[rMS-RPBEl] tetragonal MgZrAg(110) surface (space group P4/nmm), film thickness 11.6 Å: density of states within about 0.2 eV of the Fermi level = 0.735 states/eV per atom
[WC] hexagonal MgNiP (space group P-6m2): density of states within about 0.2 eV of the Fermi level = 0.400 states/eV per atom, mean Fermi velocity = 7.052 10⁵ m/s
[PBEsol] tetragonal TaAg3Zn2 (space group P4/mmm): density of states within about 0.2 eV of the Fermi level = 0.399 states/eV per atom, shear modulus (Hill average) = 38.44 GPa, Young's modulus (Hill average) = 105.2 GPa, elastic constant C11 = 186.8 GPa, elastic constant C12 = 102.9 GPa, elastic constant C13 = 118.3 GPa
[MS-PBEl] rhombohedral PtPd2Au(11-20) surface (space group R-3m), film thickness 11.1 Å: density of states within about 0.2 eV of the Fermi level = 1.441 states/eV per atom
[HSE06] orthorhombic Y2GaAl4Si (space group Amm2): density of states within about 0.2 eV of the Fermi level = 0.181 states/eV per atom
[MN15-L] trigonal ZrWN (space group P31m), cell parameters taken from TiWN: density of states within about 0.2 eV of the Fermi level = 0.272 states/eV per atom
[HSE06] Cu3NiTe4 (space group P-43m): density of states within about 0.2 eV of the Fermi level = 0.520 states/eV per atom
[optB88-vdW] cubic Pt7In (space group Fm-3m), cell parameters taken from Hg7In: density of states within about 0.2 eV of the Fermi level = 2.527 states/eV per atom
[optB88-vdW] tetragonal AlYSn2 (space group I4/mmm): density of states within about 0.2 eV of the Fermi level = 0.397 states/eV per atom, mean Fermi velocity = 7.879 10⁵ m/s
[r²SCAN+SOC] rhombohedral SrAg4Sb2 (space group R-3m), uniaxially strained by +3% along [11-20]: density of states within about 0.2 eV of the Fermi level = 0.110 states/eV per atom
[PBEsol] monoclinic InGa3N3As (space group Cm): density of states within about 0.2 eV of the Fermi level = 0.076 states/eV per atom, shear modulus (Hill average) = 51.06 GPa, Young's modulus (Hill average) = 134.3 GPa, Poisson's ratio (Hill average) = 0.315, Vickers hardness (empirical estimate) = 7.709 GPa, longitudinal speed of sound in a polycrystal = 5.549 km/s
[MS2] tetragonal Sr2TaO4 (space group I4/mmm), uniaxially strained by +1.5% along [100]: density of states within about 0.2 eV of the Fermi level = 0.365 states/eV per atom
[WC] cubic CaCu4In (space group F-43m): density of states within about 0.2 eV of the Fermi level = 0.466 states/eV per atom
[optB88-vdW] Cu2Ge (space group P-62m): density of states within about 0.2 eV of the Fermi level = 0.301 states/eV per atom
[r2SCAN] trigonal Mo2Ru3Ni(11-20) surface (space group P3m1), film thickness 6.8 Å: density of states within about 0.2 eV of the Fermi level = 1.186 states/eV per atom
[PBEsol] tetragonal Rh2AgIn (space group P4/mmm): density of states within about 0.2 eV of the Fermi level = 1.139 states/eV per atom, mean Fermi velocity = 2.967 10⁵ m/s, shear modulus (Hill average) = 53.06 GPa, Young's modulus (Hill average) = 144.7 GPa, elastic constant C11 = 200.3 GPa, elastic constant C12 = 168.0 GPa